Calculations on rhombohedral SmOF (T/K = 300) with r2SCAN yield a frequency below which heat is carried in 100 nm grains (50%) of 98 cm-1 and a frequency below which heat is carried in 100 nm grains (90%) of 218 cm-1. Calculations on MgMn5Cr(PO4)6 (P1) with r2SCAN+U yield a net moment of 0.24 μB per atom. Calculations on InSbTe4 (C2/m, No. 12) with HSE06 yield a calculated band gap of 0.00 eV. With r2SCAN, we obtain for NiSi3P2 (P1, No. 1) an elastic constant (C11) of 189 GPa, an elastic constant (C12) of 70.0 GPa, an elastic constant (C13) of 83.5 GPa, an elastic constant (C22) of 254 GPa, an elastic constant (C23) of 48.9 GPa and an elastic constant (C33) of 222 GPa.